Calculated properties

YPdGa [P-6m2] by r2SCAN -> energy above hull 41 meV/atom, cohesive energy 4.59 eV/atom, states at Fermi level 0.55 per eV per atom, unenhanced Sommerfeld coefficient 3.93 mJ/(mol K²), density 7.27 g/cm³
Tl$_3$MnPu$_2$Se$_6$ [C2/m] by r2SCAN+rVV10 -> energy above hull 19 meV/atom, cohesive energy 3.98 eV/atom, states at Fermi level 0.27 per eV per atom, unenhanced Sommerfeld coefficient 7.8 mJ/(mol K²), density 8.10 g/cm³, formation energy with spin-orbit coupling -1.099 eV/atom
Sr$_3$Pt$_4$Ge$_4$ [Immm] by r2SCAN -> energy above hull 36 meV/atom, cohesive energy 4.86 eV/atom, states at Fermi level 0.39 per eV per atom, unenhanced Sommerfeld coefficient 10.2 mJ/(mol K²), density 9.21 g/cm³, formation energy with spin-orbit coupling -0.873 eV/atom
YRhZnSi$_2$ [I-4m2] by r2SCAN -> energy above hull 13 meV/atom, cohesive energy 4.90 eV/atom, states at Fermi level 0.35 per eV per atom, unenhanced Sommerfeld coefficient 4.20 mJ/(mol K²), density 6.35 g/cm³
SrZn2Sb2 [P-3m1] by r2SCAN+rVV10 -> energy above hull 0.0 meV/atom, cohesive energy 2.77 eV/atom, states at Fermi level 0.01 per eV per atom, unenhanced Sommerfeld coefficient 0.10 mJ/(mol K²), density 5.73 g/cm³, formation energy with spin-orbit coupling -0.593 eV/atom
PdAuZnAl [F-43m] by r2SCAN -> energy above hull 55 meV/atom, cohesive energy 3.67 eV/atom, states at Fermi level 0.26 per eV per atom, unenhanced Sommerfeld coefficient 2.48 mJ/(mol K²), density 11.06 g/cm³, formation energy with spin-orbit coupling -0.535 eV/atom
Sc$_6$ZnGa$_5$ [Cmmm] by r2SCAN -> energy above hull 35 meV/atom, cohesive energy 3.93 eV/atom, states at Fermi level 0.40 per eV per atom, unenhanced Sommerfeld coefficient 11.4 mJ/(mol K²), density 5.10 g/cm³
V$_3$Mn$_2$Ga$_2$ [R-3m] by r2SCAN -> energy above hull 32 meV/atom, cohesive energy 4.00 eV/atom, states at Fermi level 0.19 per eV per atom, unenhanced Sommerfeld coefficient 3.15 mJ/(mol K²), density 7.04 g/cm³
ThPa2O6 [P-3m1] by r2SCAN -> energy above hull 15 meV/atom, cohesive energy 7.91 eV/atom, states at Fermi level 0.26 per eV per atom, unenhanced Sommerfeld coefficient 5.58 mJ/(mol K²), density 10.47 g/cm³, formation energy with spin-orbit coupling -3.949 eV/atom
Sr$_2$Cu$_3$Ga$_5$ [P-4m2] by r2SCAN -> energy above hull 77 meV/atom, cohesive energy 3.28 eV/atom, states at Fermi level 0.33 per eV per atom, unenhanced Sommerfeld coefficient 7.9 mJ/(mol K²), density 6.13 g/cm³
Hf$_4$BN$_3$ [Pm-3m] by r2SCAN -> energy above hull 0.0 meV/atom, cohesive energy 7.42 eV/atom, states at Fermi level 0.26 per eV per atom, unenhanced Sommerfeld coefficient 4.80 mJ/(mol K²), density 13.15 g/cm³, formation energy with spin-orbit coupling -1.662 eV/atom
HfPd6Au5 [Cmmm] by r2SCAN -> energy above hull 0.0 meV/atom, cohesive energy 4.40 eV/atom, states at Fermi level 0.33 per eV per atom, unenhanced Sommerfeld coefficient 9.2 mJ/(mol K²), density 15.32 g/cm³, formation energy with spin-orbit coupling -0.396 eV/atom
Zr$_3$Ni$_2$ [Immm] by r2SCAN -> energy above hull 88 meV/atom, cohesive energy 5.55 eV/atom, states at Fermi level 0.86 per eV per atom, unenhanced Sommerfeld coefficient 10.15 mJ/(mol K²), density 7.15 g/cm³
V3CP [Pnma] by r2SCAN -> energy above hull 15 meV/atom, cohesive energy 5.79 eV/atom, states at Fermi level 0.65 per eV per atom, unenhanced Sommerfeld coefficient 7.70 mJ/(mol K²), density 5.88 g/cm³
AuCu3-type ThSn$_3$ by r2SCAN -> energy above hull 18 meV/atom, cohesive energy 4.35 eV/atom, states at Fermi level 0.69 per eV per atom, unenhanced Sommerfeld coefficient 6.48 mJ/(mol K²), density 9.15 g/cm³, formation energy with spin-orbit coupling -0.414 eV/atom; vs experiment: density 9.3 g/cm³ (L12, 298 K, X-ray powder diffraction)
La2Cu4AuSn3 [P-4m2] by r2SCAN -> energy above hull 39 meV/atom, cohesive energy 4.16 eV/atom, states at Fermi level 0.44 per eV per atom, unenhanced Sommerfeld coefficient 10.4 mJ/(mol K²), density 8.62 g/cm³, formation energy with spin-orbit coupling -0.500 eV/atom